Crystal & Symmetry & Functional & Result \\
\hline
BaRhAs & P213 & r2SCAN+rVV10 & Vzz at the As nucleus 6.36 ×10²¹ V/m²; arsenic electric field gradient (EFG) asymmetry parameter 0.00; As quadrupolar coupling constant CQ (absolute value) 47.8 MHz; highest As NQR frequency 23.9 MHz \\
hexagonal In₃Ag₂RhMg₃ & P6̄2m, hexagonal & r²SCAN & Vzz at the Mg nucleus 0.45 ×10²¹ V/m²; magnesium electric field gradient (EFG) asymmetry parameter 0.55; Mg quadrupolar coupling constant CQ (absolute value) 2.19 MHz; highest Mg NQR frequency 0.624 MHz; Vzz at the Rh nucleus 4.52 ×10²¹ V/m²; rhodium electric field gradient (EFG) asymmetry parameter 0.00 \\
orthorhombic Ni₃CoP₂ & Ibam, orthorhombic & r²SCAN & Vzz at the Co nucleus 0.35 ×10²¹ V/m²; cobalt electric field gradient (EFG) asymmetry parameter 0.12; Co quadrupolar coupling constant CQ (absolute value) 3.54 MHz; highest Co NQR frequency 0.757 MHz; Vzz at the P nucleus -4.05 ×10²¹ V/m²; phosphorus electric field gradient (EFG) asymmetry parameter 0.12 \\
TlUBr4 & C2/c & r2SCAN+U & Vzz at the Tl nucleus 6.48 ×10²¹ V/m²; thallium electric field gradient (EFG) asymmetry parameter 0.10 \\
orthorhombic Pt₂BaSi & Pnma, orthorhombic & r²SCAN & Vzz at the Ba nucleus -9.23 ×10²¹ V/m²; barium electric field gradient (EFG) asymmetry parameter 0.14; Ba quadrupolar coupling constant CQ (absolute value) 52.6 MHz; highest Ba NQR frequency 26.4 MHz; Vzz at the Si nucleus -1.87 ×10²¹ V/m² \\
orthorhombic Rh₆V₅Si & Immm, orthorhombic & r²SCAN & Vzz at the Si nucleus 0.68 ×10²¹ V/m²; silicon electric field gradient (EFG) asymmetry parameter 0.70 \\
tetragonal TaCrScO₆ & P4₂nm, tetragonal & r2SCAN+U & Vzz at the Sc nucleus 2.79 ×10²¹ V/m²; scandium electric field gradient (EFG) asymmetry parameter 0.64; Sc quadrupolar coupling constant CQ (absolute value) 14.8 MHz; highest Sc NQR frequency 3.04 MHz; Vzz at the Cr nucleus -8.60 ×10²¹ V/m²; chromium electric field gradient (EFG) asymmetry parameter 0.18 \\
LaMgCoGa2 & P4/mmm & r²SCAN & Vzz at the La nucleus -0.96 ×10²¹ V/m²; lanthanum electric field gradient (EFG) asymmetry parameter 0.00; La quadrupolar coupling constant CQ (absolute value) 4.76 MHz; highest La NQR frequency 1.02 MHz; Vzz at the Mg nucleus -2.91 ×10²¹ V/m²; magnesium electric field gradient (EFG) asymmetry parameter 0.00 \\
NaCeIrH6 & F-43m & r²SCAN & Vzz at the Na nucleus -0.03 ×10²¹ V/m²; Vzz at the H nucleus 0.86 ×10²¹ V/m²; hydrogen electric field gradient (EFG) asymmetry parameter 0.32; H quadrupolar coupling constant CQ (absolute value) 0.059 MHz; highest H NQR frequency 0.049 MHz \\
tetragonal In₃Pd₂Rh & P4/mmm, tetragonal & r²SCAN & Vzz at the Rh nucleus 0.50 ×10²¹ V/m²; rhodium electric field gradient (EFG) asymmetry parameter 0.00; Vzz at the Pd nucleus 0.97 ×10²¹ V/m²; palladium electric field gradient (EFG) asymmetry parameter 0.00; Pd quadrupolar coupling constant CQ (absolute value) 15.5 MHz; highest Pd NQR frequency 4.65 MHz \\
tetragonal SnLa₅Se₄ & I4/m, tetragonal & r2SCAN+rVV10 & Vzz at the Sn nucleus 3.36 ×10²¹ V/m²; tin electric field gradient (EFG) asymmetry parameter 0.00; Vzz at the Se nucleus -1.06 ×10²¹ V/m²; selenium electric field gradient (EFG) asymmetry parameter 0.23 \\
triclinic Hg₂CdO₆Se & P1̄, triclinic & r²SCAN & Vzz at the Cd nucleus -4.32 ×10²¹ V/m²; cadmium electric field gradient (EFG) asymmetry parameter 0.90; Vzz at the Se nucleus -2.39 ×10²¹ V/m²; selenium electric field gradient (EFG) asymmetry parameter 0.39 \\
SrPtSi3 & I4mm & r²SCAN & Vzz at the Sr nucleus 2.47 ×10²¹ V/m²; strontium electric field gradient (EFG) asymmetry parameter 0.00; Sr quadrupolar coupling constant CQ (absolute value) 18.2 MHz; highest Sr NQR frequency 3.03 MHz \\
h-ScMnO₃ & - & r2SCAN+U & Vzz at the Mn nucleus 4.10 ×10²¹ V/m²; manganese electric field gradient (EFG) asymmetry parameter 0.04; Mn quadrupolar coupling constant CQ (absolute value) 32.7 MHz; highest Mn NQR frequency 9.82 MHz \\
triclinic CuAgBr₆ & P1̄, triclinic & r2SCAN+rVV10 & Vzz at the Ag nucleus -1.64 ×10²¹ V/m²; silver electric field gradient (EFG) asymmetry parameter 0.48; Vzz at the Cu nucleus -9.19 ×10²¹ V/m²; copper electric field gradient (EFG) asymmetry parameter 0.01; Cu quadrupolar coupling constant CQ (absolute value) 48.9 MHz; highest Cu NQR frequency 24.4 MHz \\
TlGeICl2 & Cm & r2SCAN+rVV10 & Vzz at the Tl nucleus 4.58 ×10²¹ V/m²; thallium electric field gradient (EFG) asymmetry parameter 0.19; Vzz at the Ge nucleus -3.33 ×10²¹ V/m²; germanium electric field gradient (EFG) asymmetry parameter 0.32; Ge quadrupolar coupling constant CQ (absolute value) 15.8 MHz; highest Ge NQR frequency 2.61 MHz \\
monoclinic LiAsSe₂ & Cc, monoclinic & r²SCAN & Vzz at the Li nucleus 0.066 ×10²¹ V/m²; lithium electric field gradient (EFG) asymmetry parameter 0.16; Li quadrupolar coupling constant CQ (absolute value) 0.064 MHz; highest Li NQR frequency 0.032 MHz; Vzz at the As nucleus -16.9 ×10²¹ V/m²; arsenic electric field gradient (EFG) asymmetry parameter 0.37 \\
monoclinic IrLa₄AsSe₂ & P2/m, monoclinic & r2SCAN+rVV10 & Vzz at the As nucleus -3.89 ×10²¹ V/m²; arsenic electric field gradient (EFG) asymmetry parameter 0.66; As quadrupolar coupling constant CQ (absolute value) 29.2 MHz; highest As NQR frequency 15.6 MHz \\
Sc2ZrIr9 & P4/mmm & r²SCAN & Vzz at the Zr nucleus -0.56 ×10²¹ V/m²; zirconium electric field gradient (EFG) asymmetry parameter 0.00; Zr quadrupolar coupling constant CQ (absolute value) 2.37 MHz; highest Zr NQR frequency 0.710 MHz \\
monoclinic PdNdKO₃ & C2/m, monoclinic & r²SCAN & Vzz at the K nucleus -0.97 ×10²¹ V/m²; potassium electric field gradient (EFG) asymmetry parameter 0.25; K quadrupolar coupling constant CQ (absolute value) 1.42 MHz; highest K NQR frequency 0.717 MHz \\
triclinic CuEu₂Ge₄O₁₂ & P1̄, triclinic & r2SCAN+U & Vzz at the Cu nucleus -14.6 ×10²¹ V/m²; copper electric field gradient (EFG) asymmetry parameter 0.04; Cu quadrupolar coupling constant CQ (absolute value) 77.6 MHz; highest Cu NQR frequency 38.8 MHz \\
La4PdSn8 & Pmm2 & r²SCAN & Vzz at the Pd nucleus 0.97 ×10²¹ V/m²; palladium electric field gradient (EFG) asymmetry parameter 0.83; Pd quadrupolar coupling constant CQ (absolute value) 15.5 MHz; highest Pd NQR frequency 4.23 MHz \\
rhombohedral Sc₈P₃Te₄S & R3̄m, rhombohedral & r²SCAN & Vzz at the P nucleus -0.16 ×10²¹ V/m²; phosphorus electric field gradient (EFG) asymmetry parameter 0.51; Vzz at the S nucleus -0.69 ×10²¹ V/m²; sulfur electric field gradient (EFG) asymmetry parameter 0.00; S quadrupolar coupling constant CQ (absolute value) 1.16 MHz; highest S NQR frequency 0.578 MHz \\
tetragonal Al₃ZnCa & I4̄m2, tetragonal & r²SCAN & Vzz at the Ca nucleus 1.03 ×10²¹ V/m²; calcium electric field gradient (EFG) asymmetry parameter 0.00; Ca quadrupolar coupling constant CQ (absolute value) 1.02 MHz; highest Ca NQR frequency 0.218 MHz; Vzz at the Zn nucleus -2.67 ×10²¹ V/m²; zinc electric field gradient (EFG) asymmetry parameter 0.00 \\
EuPuF6 & R-3m & r2SCAN+U & Vzz at the F nucleus 3.95 ×10²¹ V/m²; fluorine electric field gradient (EFG) asymmetry parameter 0.06 \\
TiCuAg & P4/nmm & r²SCAN & Vzz at the Ti nucleus 0.94 ×10²¹ V/m²; titanium electric field gradient (EFG) asymmetry parameter 0.00; Ti quadrupolar coupling constant CQ (absolute value) 5.63 MHz; highest Ti NQR frequency 1.21 MHz; Vzz at the Cu nucleus -2.91 ×10²¹ V/m²; copper electric field gradient (EFG) asymmetry parameter 0.00 \\
monoclinic NpAg₂LiS₄ & P2/m, monoclinic & r²SCAN & Vzz at the Li nucleus 0.03 ×10²¹ V/m² \\
Mg8NiRh2 & C2/m & r²SCAN & Vzz at the Ni nucleus 1.22 ×10²¹ V/m²; nickel electric field gradient (EFG) asymmetry parameter 0.63; Ni quadrupolar coupling constant CQ (absolute value) 4.79 MHz; highest Ni NQR frequency 2.55 MHz \\
orthorhombic AlRh₂Si & Cmcm, orthorhombic & r²SCAN & Vzz at the Rh nucleus -1.61 ×10²¹ V/m²; rhodium electric field gradient (EFG) asymmetry parameter 0.75; Vzz at the Al nucleus -1.41 ×10²¹ V/m²; aluminum electric field gradient (EFG) asymmetry parameter 0.35; Al quadrupolar coupling constant CQ (absolute value) 4.98 MHz; highest Al NQR frequency 1.46 MHz \\
CaThN2 & I41/amd & r²SCAN & Vzz at the Ca nucleus 4.20 ×10²¹ V/m²; calcium electric field gradient (EFG) asymmetry parameter 0.00; Ca quadrupolar coupling constant CQ (absolute value) 4.14 MHz; highest Ca NQR frequency 0.888 MHz; Vzz at the Th nucleus -13.3 ×10²¹ V/m²; thorium electric field gradient (EFG) asymmetry parameter 0.00 \\
rhombohedral Zn₂LaCa₂Ge₂ & R3̄m, rhombohedral & r2SCAN+rVV10 & Vzz at the Ge nucleus -1.12 ×10²¹ V/m²; germanium electric field gradient (EFG) asymmetry parameter 0.00; Ge quadrupolar coupling constant CQ (absolute value) 5.32 MHz; highest Ge NQR frequency 0.887 MHz \\
rhombohedral GaNiCaSr & R3m, rhombohedral & r2SCAN+rVV10 & Vzz at the Ga nucleus 8.47 ×10²¹ V/m²; gallium electric field gradient (EFG) asymmetry parameter 0.00; Ga quadrupolar coupling constant CQ (absolute value) 35.0 MHz; highest Ga NQR frequency 17.5 MHz \\